First-principles data

At the r²SCAN level, V_Li× in LiZn(CO₃)(OH) (Pmn2₁, No. 31) (Li-rich) shows a formation energy of the unrelaxed defect of 5.74 eV and a change in total magnetization of 1 μ_B.
At the r²SCAN level, V_Ru× in Gd₅Ru₂O₁₂ (C2/m, No. 12) (Ru-rich) shows a formation energy of the unrelaxed defect of 9.10 eV and a change in total magnetization of 2.2 μ_B.
According to r²SCAN, V_In× in Zr₂Co₂In (P4/mbm, No. 127) (In-rich) (remark: ends as Co on In's site beside a vacancy of Co) has a formation energy of the unrelaxed defect of 3.44 eV and a change in total magnetization of 0.6 μ_B.
At the r²SCAN level, a neutral Pd vacancy in CePd2Sn2 (P21/m) (site 2e at 0.79 0.25 0.0, Pd-rich) shows a formation energy of the unrelaxed defect of 1.54 eV and a change in total magnetization of 0.0 μ_B.